Q: What does HSE06+D3 give for BiSBr (P21/m)?
A: The average layer-to-layer distance is 6.205 angstrom.